First-principles data

[r²SCAN] Ba3Sr9Al4O16F4 (P422), at 600 K: κL = 1.3 W m⁻¹ K⁻¹, isotopically pure κph = 1.3 W m⁻¹ K⁻¹, lattice thermal conductivity at a grain size of 100 nm = 1.2 W m⁻¹ K⁻¹, lattice heat diffusivity = 0.47 mm²/s, ρc_v = 2.67 MJ/(m³ K), anharmonic phonon line width in % of frequency (heat-capacity-weighted average) = 7.1
[r²SCAN] monoclinic TlCuAsO₄ (C2/c), at 600 K: κL = 0.71 W m⁻¹ K⁻¹, isotopically pure κph = 0.71 W m⁻¹ K⁻¹, lattice thermal conductivity at a grain size of 100 nm = 0.68 W m⁻¹ K⁻¹, lattice heat diffusivity = 0.30 mm²/s, ρc_v = 2.38 MJ/(m³ K), anharmonic phonon line width in % of frequency (heat-capacity-weighted average) = 7.2
[r²SCAN] monoclinic SrZrGe₂O₇ (C2), at 300 K: a-axis phonon thermal conductivity κph = 2.7 W m⁻¹ K⁻¹, phonon thermal conductivity along b = 2.0 W m⁻¹ K⁻¹, lattice thermal conductivity κl in the c direction = 3.1 W m⁻¹ K⁻¹
[r²SCAN] orthorhombic Zr₂O(AsO₄)₂ (Cmce), at 600 K: a-axis phonon thermal conductivity κph = 1.9 W m⁻¹ K⁻¹, phonon thermal conductivity along b = 2.1 W m⁻¹ K⁻¹, lattice thermal conductivity κl in the c direction = 1.8 W m⁻¹ K⁻¹